Computed values

PtInSn (space group F4̄3m) by r2SCAN, for the best-conducting or the mean polarisation (remark: above a zero of ε1 at 2.01 eV that is too damped to count) -> Epl of the lowest plasmon mode (best-conducting or average polarization) 13.53 eV
LiCaCd (space group Imm2) by r2SCAN, for the best-conducting or the mean polarisation -> Epl of the lowest plasmon mode (best-conducting or average polarization) 8.57 eV
NaSb₇Te₂ (space group R3̄m) by r2SCAN+rVV10, for the best-conducting or the mean polarisation (remark: above a zero of ε1 at 5.33 eV that is too damped to count) -> Epl of the lowest plasmon mode (best-conducting or average polarization) 15.97 eV
Y₂PtAg (space group Pmc2₁) by r2SCAN, for the best-conducting or the mean polarisation -> Epl of the lowest plasmon mode (best-conducting or average polarization) 12.03 eV
ZrRuSi (space group P6̄2m) by r2SCAN, for the best-conducting or the mean polarisation (remark: above a zero of ε1 at 1.47 eV that is too damped to count) -> Epl of the lowest plasmon mode (best-conducting or average polarization) 20.11 eV
CaCd2In (space group Fm-3m) by r2SCAN, for the best-conducting or the mean polarisation -> Epl of the lowest plasmon mode (best-conducting or average polarization) 9.29 eV
MgPdP (space group P6̄2m) by r2SCAN, for the best-conducting or the mean polarisation -> Epl of the lowest plasmon mode (best-conducting or average polarization) 1.84 eV
LiBiSb2 (space group P-3m1) by r2SCAN, for the best-conducting or the mean polarisation -> Epl of the lowest plasmon mode (best-conducting or average polarization) 5.05 eV
TaRhP (space group Pnma) by r2SCAN, for the best-conducting or the mean polarisation -> Epl of the lowest plasmon mode (best-conducting or average polarization) 23.89 eV
Li₂Pd₂Sn (space group R3m) by r2SCAN, for the best-conducting or the mean polarisation -> Epl of the lowest plasmon mode (best-conducting or average polarization) 11.81 eV
LiIn₃ (space group I4/mmm) by r2SCAN, for the best-conducting or the mean polarisation -> Epl of the lowest plasmon mode (best-conducting or average polarization) 11.38 eV
Y₂Ru₂Ge (space group Immm) by r2SCAN, for the best-conducting or the mean polarisation (remark: above a zero of ε1 at 1.92 eV that is too damped to count) -> Epl of the lowest plasmon mode (best-conducting or average polarization) 13.31 eV
CaIn₂Te (space group I4/mmm), wavelength: 633, thickness: 10 by PBEsol, for the best-conducting or the mean polarisation -> Epl of the lowest plasmon mode (best-conducting or average polarization) 12.30 eV
LiCuSn (space group P6₃/mmc), wavelength: 250, thickness: 10 by PBEsol, for the best-conducting or the mean polarisation -> Epl of the lowest plasmon mode (best-conducting or average polarization) 12.80 eV
NiSbTe (space group P3m1) by r2SCAN+rVV10, for the best-conducting or the mean polarisation -> Epl of the lowest plasmon mode (best-conducting or average polarization) 17.72 eV
CuZnS₄ (space group P2₁/c) by r2SCAN, for the best-conducting or the mean polarisation -> Epl of the lowest plasmon mode (best-conducting or average polarization) 1.39 eV
PaWBeB (space group P2₁2₁2₁), wavelength: 633, thickness: 10 by r2SCAN, for the best-conducting or the mean polarisation -> Epl of the lowest plasmon mode (best-conducting or average polarization) 17.84 eV
LiGe (space group P4/mmm) by r2SCAN, for the best-conducting or the mean polarisation -> Epl of the lowest plasmon mode (best-conducting or average polarization) 15.24 eV
Mg₃In (space group I4/mmm) by r2SCAN, for the best-conducting or the mean polarisation -> Epl of the lowest plasmon mode (best-conducting or average polarization) 11.45 eV
Ba₄Mg₂₁Te₅ (space group P321), wavelength: 633, thickness: 10 by r2SCAN+rVV10, for the best-conducting or the mean polarisation -> Epl of the lowest plasmon mode (best-conducting or average polarization) 10.55 eV
PdCu₄Al₂ (space group I4/mmm), wavelength: 800, thickness: 10 by PBEsol, for the best-conducting or the mean polarisation (remark: above a zero of ε1 at 4.67 eV that is too damped to count) -> Epl of the lowest plasmon mode (best-conducting or average polarization) 16.09 eV
Pd2InAl (space group Fm-3m) by r2SCAN, for the best-conducting or the mean polarisation -> Epl of the lowest plasmon mode (best-conducting or average polarization) 2.21 eV
CsMgPo3 (space group Cmcm) by r2SCAN+rVV10, for the best-conducting or the mean polarisation -> Epl of the lowest plasmon mode (best-conducting or average polarization) 3.16 eV
RuO2 (space group P42/mnm), wavelength: 633, thickness: 200 by PBEsol, for the best-conducting or the mean polarisation -> Epl of the lowest plasmon mode (best-conducting or average polarization) 2.19 eV
MgPtSn (space group P42/mmc) by r2SCAN, for the best-conducting or the mean polarisation -> Epl of the lowest plasmon mode (best-conducting or average polarization) 15.03 eV
Y₇Ru₂Rh₄Cl₂ (space group I4/mmm), wavelength: 633, thickness: 10 by r2SCAN+rVV10, for the best-conducting or the mean polarisation -> Epl of the lowest plasmon mode (best-conducting or average polarization) 10.63 eV
Pt2ZnIn2Sn (space group P-4m2), wavelength: 633, thickness: 10 by r2SCAN, for the best-conducting or the mean polarisation -> Epl of the lowest plasmon mode (best-conducting or average polarization) 13.65 eV
Hg₂InNbS₂ (space group P6̄m2) by r2SCAN+rVV10, for the best-conducting or the mean polarisation -> Epl of the lowest plasmon mode (best-conducting or average polarization) 14.44 eV
Sc₂Hf₃Ti₇N₁₂ (space group P3̄m1) by r2SCAN, for the best-conducting or the mean polarisation (remark: above a zero of ε1 at 2.64 eV that is too damped to count) -> Epl of the lowest plasmon mode (best-conducting or average polarization) 15.47 eV
HfSiTe (space group P4/nmm) by r2SCAN+rVV10, for the best-conducting or the mean polarisation (remark: above a zero of ε1 at 1.34 eV that is too damped to count) -> Epl of the lowest plasmon mode (best-conducting or average polarization) 18.52 eV
Pt₂ZnGa₂Si (space group P4̄m2), wavelength: 532, thickness: 10 by PBEsol, for the best-conducting or the mean polarisation -> Epl of the lowest plasmon mode (best-conducting or average polarization) 15.71 eV
AgSn6As2P (space group R-3m) by r2SCAN, for the best-conducting or the mean polarisation -> Epl of the lowest plasmon mode (best-conducting or average polarization) 15.31 eV